Calculated properties

r²SCAN+rVV10 gives Sc3SeI4Br3 in P3m1 a VBM-referenced center of mass of the occupied Br 4p partial DOS of -2.54 eV.
r²SCAN+rVV10 gives Rb₂LiTlBr₅ in No. 36 a VBM-referenced center of mass of the occupied Br 4p partial DOS of -2.10 eV.
r²SCAN+rVV10 gives CsAg2PS4 in I222 a VBM-referenced center of mass of the occupied S 3p partial DOS of -3.27 eV.
r²SCAN+rVV10 gives Rb₂NbSBr₅ in No. 107 a VBM-referenced center of mass of the occupied Br 4p partial DOS of -1.86 eV.
r²SCAN+rVV10 predicts that Rb3La2ScTe6 in C2/m has a VBM-referenced center of mass of the occupied Sc 3d partial DOS of -1.57 eV, a Te 5s orbital occupancy per atom of 1.8, a VBM-referenced center of mass of the occupied Te 5s partial DOS of -9.78 eV, a Te 5p orbital occupancy per atom of 4.8 and a VBM-referenced center of mass of the occupied Te 5p partial DOS of -1.42 eV.
r²SCAN+rVV10 predicts that RhSbS₄ in No. 12 has a VBM-referenced center of mass of the occupied S 3p partial DOS of -2.88 eV.
r²SCAN+rVV10 predicts that CsRb2PaCl8 in P2/m has a VBM-referenced center of mass of the occupied Pa 5f partial DOS of -3.20 eV, a Cl 3p orbital occupancy per atom of 5.4 and a VBM-referenced center of mass of the occupied Cl 3p partial DOS of -2.73 eV.
r²SCAN+rVV10 gives CsNaNpTe₃ in No. 11 a VBM-referenced center of mass of the occupied Te 5s partial DOS of -9.72 eV, a Te 5p orbital occupancy per atom of 4.6 and a VBM-referenced center of mass of the occupied Te 5p partial DOS of -1.20 eV.
r²SCAN+rVV10 gives CsAgThSe₃ in No. 63 a VBM-referenced center of mass of the occupied Th 5f partial DOS of -1.01 eV, a Se 4p orbital occupancy per atom of 4.7 and a VBM-referenced center of mass of the occupied Se 4p partial DOS of -1.75 eV.
r²SCAN+rVV10 gives K₂CaYbSb₂ in No. 115 a VBM-referenced center of mass of the occupied Sb 5s partial DOS of -9.21 eV, a Sb 5p orbital occupancy per atom of 4.5 and a VBM-referenced center of mass of the occupied Sb 5p partial DOS of -2.28 eV.
DFT (r2SCAN) gives LaCoS₃ in No. 62 a VBM-referenced center of mass of the occupied S 3p partial DOS of -3.61 eV.
r²SCAN+rVV10 predicts that TlHgInI2 in P21/m has a VBM-referenced center of mass of the occupied In 5s partial DOS of -2.98 eV, an In 5p orbital occupancy per atom of 1.2, an I 5p orbital occupancy per atom of 5.2 and a VBM-referenced center of mass of the occupied I 5p partial DOS of -1.99 eV.
r²SCAN+rVV10 gives Rb3Tl4Cl8 in C2/m a VBM-referenced center of mass of the occupied Cl 3p partial DOS of -2.43 eV.
DFT (r2SCAN) predicts that SrAg₂SiSe₂S₂ in No. 5 has a VBM-referenced center of mass of the occupied S 3p partial DOS of -4.13 eV.
r²SCAN+rVV10 gives RbTlGe₂Cl₆ in No. 15 a VBM-referenced center of mass of the occupied Ge 4s partial DOS of -5.24 eV, a Ge 4p orbital occupancy per atom of 1.7, a Cl 3p orbital occupancy per atom of 5.4 and a VBM-referenced center of mass of the occupied Cl 3p partial DOS of -2.11 eV.
r²SCAN+U+rVV10 gives KCu₂MoCl₈ in No. 2 a VBM-referenced center of mass of the occupied Cl 3p partial DOS of -3.20 eV.
r²SCAN+rVV10 gives La2Te2S in Cmc21 a VBM-referenced center of mass of the occupied Te 5p partial DOS of -1.48 eV, a S 3p orbital occupancy per atom of 4.7 and a VBM-referenced center of mass of the occupied S 3p partial DOS of -2.26 eV.
r²SCAN+rVV10 gives olivine-type Mn₂SnSe₄ a VBM-referenced center of mass of the occupied Se 4p partial DOS of -3.15 eV.
r²SCAN+rVV10 predicts that ZrGeTeSe₃ in No. 36 has a VBM-referenced center of mass of the occupied Te 5s partial DOS of -10.91 eV, a Te 5p orbital occupancy per atom of 4.3, a VBM-referenced center of mass of the occupied Te 5p partial DOS of -2.39 eV, a Se 4p orbital occupancy per atom of 4.3 and a VBM-referenced center of mass of the occupied Se 4p partial DOS of -3.43 eV.
DFT (r2SCAN) gives La₃AuSnS₇ in No. 173 a VBM-referenced center of mass of the occupied Sn 5s partial DOS of -8.42 eV, a Sn 5p orbital occupancy per atom of 2.0, a S 3p orbital occupancy per atom of 4.7 and a VBM-referenced center of mass of the occupied S 3p partial DOS of -2.23 eV.
r²SCAN+U+rVV10 gives NaTl₂VCl₆ in No. 12 a VBM-referenced center of mass of the occupied Cl 3p partial DOS of -2.31 eV.
r²SCAN+rVV10 gives KYZnTe₃ in No. 63 a VBM-referenced center of mass of the occupied Te 5s partial DOS of -10.58 eV, a Te 5p orbital occupancy per atom of 4.9 and a VBM-referenced center of mass of the occupied Te 5p partial DOS of -1.96 eV.
r²SCAN+rVV10 gives KNa₂Sn₂I₇ in No. 44 a VBM-referenced center of mass of the occupied I 5p partial DOS of -2.53 eV.
r²SCAN+rVV10 gives BiTeBr in P3m1 a VBM-referenced center of mass of the occupied Te 5p partial DOS of -1.81 eV, a Br 4p orbital occupancy per atom of 5.4 and a VBM-referenced center of mass of the occupied Br 4p partial DOS of -2.45 eV.